Calculated properties

We ran r²SCAN on a learned potential's paths on oxygen diffusion via vacancies in In6IrO12 (R-3) (ion charge: -2, path: the easiest that leads in all three directions) and found that its energy barrier for 3D migration is 1.26 eV.
When Mg migration by the vacancy mechanism in clinoenstatite (MgSiO3) (P21/c) (charge: 2, path: the easiest that leads in all three directions) is calculated with r²SCAN on a learned potential's paths, the energy barrier for 3D migration is 3.36 eV.
When oxygen diffusion via vacancies in anatase TiO2 (I4_1/amd) (ion charge: -2, path: the easiest that leads in all three directions) is calculated with r²SCAN on a learned potential's paths, the energy barrier for 3D migration is 1.35 eV.